1. Cs₂WOBrCl₄ (I4mm, #107): DFT-PBEsol unit-cell volume 530.9 Å³, number of atoms in the cell 18
2. Zn₄SSe₃ (Amm2, #38): PET-OMat-S (machine-learned potential) unit-cell volume 363.8 Å³, number of atoms in the cell 16, volume per atom 22.74 Å³